CuAgIn (Cc) | WC | cell volume per atom 17.0 Å³/atom
ordered In<sub>0.8</sub>Al<sub>0.2</sub>As<sub>0.6</sub>Sb<sub>0.4</sub> (Imm2) | PBEsol | lowest q = 0 optical phonon frequency ν<sub>opt</sub> (minus sign if imaginary) 32.79 cm⁻¹
Pr2WN4 (Fddd) | r²SCAN | minimum W–N interatomic distance 1.87 Å | minimum Pr–N interatomic distance 2.47 Å
Cs<sub>2</sub>Ac<sub>2</sub>ZrSe<sub>6</sub> (C2/m), N<sub>Se</sub>, 4i site, fractional coordinates 0.23, 0, 0.31, growth regime where this defect forms most readily | r2SCAN+rVV10 with HSE06 band edges | midgap formation energy 2.12 eV
SrPdAuSi2 (I-4m2) | MACE-MPA-0 (machine-learned potential) | elastic constant C<sub>44</sub> 48.88 GPa | polycrystalline Poisson's ratio ν (Hill average) 0.305 | longitudinal sound velocity v<sub>l</sub> (polycrystalline) 4.260 km s⁻¹ | aggregate shear-wave velocity V<sub>S</sub> 2.257 km s⁻¹ | Debye temperature from elastic constants 279.1 K
FeRh<sub>2</sub>Ir (I4/mmm) | r²SCAN | formation energy per atom -0.11 eV per atom
MgSb<sub>2</sub>Te<sub>4</sub> (R-3m) | r2SCAN+rVV10 | mean Bader effective charge Q<sub>B</sub> of Mg 1.62 e | mean Bader effective charge Q<sub>B</sub> of Sb 0.65 e | mean Bader effective charge Q<sub>B</sub> of Te -0.73 e
LiO (lithium peroxide) (P4<sub>2</sub>/mnm), Na<sub>Li</sub>, 1/16 substitution | MACE-MPA-0 (machine-learned potential) | substitution energy 1.00 eV
BaAg<sub>2</sub>TiSe<sub>3</sub>S (P1), holes in the valence band | HSE06 with spin–orbit coupling | maximum S²σ/τ at 300 K 2.7 ×10¹⁰ W/(m K² s) | maximum S²σ/τ at 600 K 7.4 ×10¹⁰ W/(m K² s) | maximum S²σ/τ at 900 K 13 ×10¹⁰ W/(m K² s)
MnFe<sub>6</sub>Al<sub>3</sub> (P2<sub>1</sub>/m) | r²SCAN | (ρλ)_max (worst transport axis) 21.0 ×10⁻¹⁶ Ω m² | degree of transport spin polarisation 83 %
CrSiF<sub>6</sub>·4H<sub>2</sub>O (P2<sub>1</sub>/c) | r2SCAN+U+rVV10 | average Cr vibrational frequency ω<sub>av</sub> 225 cm⁻¹ | average H vibrational frequency ω<sub>av</sub> 1696 cm⁻¹ | average Si vibrational frequency ω<sub>av</sub> 557 cm⁻¹ | average O vibrational frequency ω<sub>av</sub> 431 cm⁻¹ | average F vibrational frequency ω<sub>av</sub> 341 cm⁻¹
K<sub>2</sub>Li<sub>2</sub>NpS<sub>4</sub> (C2/m) | r²SCAN | cohesion energy 4.02 eV per atom | crystallographic density D<sub>x</sub> 3.62 g/cm^3 | ΔE<sub>f</sub> with SOC -1.678 eV per atom